Calculated properties

According to PBE+D3, jeppeite (K2O13Ti6) (C2/m) has a unit cell volume of 534.7 Å³ and a number of atoms in the cell of 42.
According to PBEsol, Zr4PtAg (P4/mmm) has a unit cell volume (6 atoms) of 120.4 Å³.
At the PBEsol level, Au2CaCl2O4Sr3 (Pm) shows a unit cell volume of 249.7 Å³ and a number of atoms in the cell of 12.
According to MACE-MPA-0 (machine-learned potential), CrV8 (I4/mmm) has a unit cell volume of 234.1 Å³ and a number of atoms in the cell of 18.
At the r2SCAN level, KAuTe (P63/mmc) shows a unit cell volume of 188.2 Å³ and a number of formula units Z of 2.
At the HSE06 level, BaCuZn (P-6m2) shows a unit cell volume (3 atoms) of 82.88 Å³.
At the r2SCAN level, Cd3SSe2TeZn (Cm) shows a unit cell volume of 443.1 Å³ and a number of atoms in the cell of 16.
At the PBEsol level, Si2Ta (Fddd) shows a unit cell volume (24 atoms) of 344.8 Å³.
According to r2SCAN, Cs3FeSe4 (I4/mmm) (remark: not the ground state; doubtful: the cell isn't fully relaxed) has a unit cell volume of 650.3 Å³ and a number of formula units Z of 2.
According to r2SCAN, Ni5Pd4 (C2/m) has a unit cell volume of 230.8 Å³ and a number of atoms in the cell of 18.
According to r2SCAN-L, ReV3 (Fm-3m) has a unit cell volume (Z = 4) of 217.0 Å³.
At the BLYP level, alpha-PdSn2 shows a unit cell volume (Z = 16) of 1168 Å³.
According to HSE06, ordered Sc2Se2.5S0.5 (C2/m) has a unit cell volume of 475.6 Å³, a number of atoms in the cell of 20 and a volume per atom of 23.78 Å³.
At the LDA level, Ti3Os (Immm) shows a unit cell volume of 119.2 Å³ and a number of atoms in the cell of 8.
At the PBE level, ScTaC2 (R-3m) shows a unit cell volume (hexagonal axes) of 140.8 Å³ and a number of formula units Z of 3.
According to PBEsol, Ge3MnS4 (Pmmm) (remark: not the ground state) has a unit cell volume of 147.0 Å³ and a number of atoms in the cell of 8.
At the r2SCAN level, AlCa2GaN2 (Ima2) shows a unit cell volume of 767.2 Å³, a number of formula units Z of 8 and a volume per atom of 15.98 Å³.
According to PBEsol, C4DyLaNi2 (Amm2) has a unit cell volume of 201.7 Å³, a number of formula units Z of 2 and a volume per atom of 12.60 Å³.
At the r2SCAN level, NiInO3 (R3) shows a unit cell volume (hexagonal axes) of 324.0 Å³ and a number of formula units Z of 6.
According to r2SCAN+D3(BJ), alpha-OSn has a unit cell volume of 68.89 Å³, a number of formula units Z of 2 and a volume per atom of 17.22 Å³.
According to EAM (force field), CoCu3Pt2 (Pmmm) has a unit cell volume (6 atoms) of 73.75 Å³.
At the SevenNet-l3i5 (machine-learned potential) level, BaO3S (P2_1/m) shows a unit cell volume of 171.1 Å³ and a number of formula units Z of 2.
At the PBE level, B3NO10Pb3 (Pnma) shows a unit cell volume of 992.8 Å³, a number of atoms in the cell of 68 and a volume per atom of 14.60 Å³.
At the MS-B86bl level, Fe2ReSi3 (Cmmm) (remark: doubtful) shows a unit cell volume (Z = 2) of 172.7 Å³.
At the PET-OMAD-S (machine-learned potential) level, Co2HfSi2 (I4/mmm) shows a unit cell volume of 129.8 Å³ and a number of formula units Z of 2.
At the SevenNet-0 (machine-learned potential) level, CaO4S (F-43m) shows a unit cell volume of 618.9 Å³ and a number of formula units Z of 4.
At the r2SCAN level, beta-C2O4Rb2 shows a unit cell volume (Z = 2) of 256.8 Å³ and a volume per atom of 16.05 Å³.
According to PBEsol, FeGe4La2 (Amm2) has a unit cell volume of 297.2 Å³ and a number of atoms in the cell of 14.
According to PBEsol, AlCo2Ti (P4/mmm) has a unit cell volume (4 atoms) of 47.87 Å³.
According to PBEsol, CHfNbS (P-6m2) has a unit cell volume of 110.9 Å³, a number of formula units Z of 2 and a volume per atom of 13.86 Å³.
At the PET-OMAD-S (machine-learned potential) level, B2 AuSc shows a unit cell volume of 37.72 Å³ and a number of formula units Z of 1.
At the LDA level, NaCl-type HgSe shows a unit cell volume (8 atoms) of 177.1 Å³ and a volume per atom of 22.13 Å³.